Simulation summary

Crystal, Symmetry, Case, Theory, Remark, Specific surface energy [J/m²]
Ruddlesden-Popper Sr3Fe2O7(001) surface, -, terminated by O over Sr, r2SCAN, -, 0.64
orthorhombic YTe3(010) surface, Cmcm, -, r²SCAN+D4, -, 0.15
α-MoB(001) surface, -, -, PBEsol, -, 3.22
Ba4SiGe, R-3m, "(10-10) surface, 9.6 Å film", HSE06, doubtful: it includes the strain energy of another functional's geometry, 0.39
orthorhombic Pb2LaCu3O7(001) surface, Pmmm, -, r2SCAN, perhaps lowered by a distortion, 0.56
tetragonal BaCuAgSb2(112) surface, P4/nmm, terminated by Cu over Sb, r²SCAN+rVV10, -, 0.74
Sr2Cu15Zn2, R-3m, (0001) surface, r2SCAN, -, 1.19
orthorhombic Ni3B(001) surface, Pnma, terminated by B over Ni, r2SCAN, -, 2.54
α-PbO2-type CaCl2(221) surface, -, -, r2SCAN, -, 0.32
Cu2Al2TeSe3, C2, (11-1) surface, r2SCAN, -, 0.42
monoclinic ordered AgZr0.5Ti0.5NS(001) surface, Pm, -, r2SCAN, -, 0.39
rhombohedral Ba3Bi2O8(10-11) surface, R-3m, -, r2SCAN, -, 0.56
monoclinic Ti3Fe5P4(101) surface, Pm, -, r2SCAN, -, 1.99
RbAuSeS2, C2/c, "(100) surface, 12.1 Å film", revTPSS, doubtful: it includes the strain energy of another functional's geometry, 0.09
tetragonal Mo2O5(101) surface, I-4, -, r2SCAN, -, 0.79
rhombohedral AuCu2Sn3(11-20) surface, R-3, 10.9 Å slab, PBEsol, -, 0.87